Simulation summary

We ran r2SCAN on Ca3GaAlGe2 (space group Imm2) and found that its states at the Fermi level per eV per atom of its element (Ca 3d) is 0.27, its states at the Fermi level per eV per atom of its element (Ga 4s) is 0.039, its states at the Fermi level per eV per atom of its element (Ga 4p) is 0.21, its states at the Fermi level per eV per atom of its element (Al 3p) is 0.20, its states at the Fermi level per eV per atom of its element (Ge 4s) is 0.002 and its states at the Fermi level per eV per atom of its element (Ge 4p) is 0.14.
We ran r2SCAN+rVV10 on Ag2AuGeTe4 (space group I-42m) and found that its states at the Fermi level per eV per atom of its element (Ag 4d) is 0.21, its states at the Fermi level per eV per atom of its element (Au 5d) is 0.32, its states at the Fermi level per eV per atom of its element (Ge 4s) is 0.016, its states at the Fermi level per eV per atom of its element (Ge 4p) is 0.052, its states at the Fermi level per eV per atom of its element (Te 5s) is 0.005 and its states at the Fermi level per eV per atom of its element (Te 5p) is 0.72.
We ran r2SCAN on Fe₃MnZr₂ (space group #166) and found that its states at the Fermi level per eV per atom of its element (Zr 4d) is 0.26, its states at the Fermi level per eV per atom of its element (Mn 3d) is 0.22 and its states at the Fermi level per eV per atom of its element (Fe 3d) is 0.25.
We ran r2SCAN on SnZnNb₁₄ (space group #123) and found that its states at the Fermi level per eV per atom of its element (Nb 4d) is 1.07, its states at the Fermi level per eV per atom of its element (Zn 3d) is 0.052, its states at the Fermi level per eV per atom of its element (Sn 5s) is 0.069 and its states at the Fermi level per eV per atom of its element (Sn 5p) is 0.23.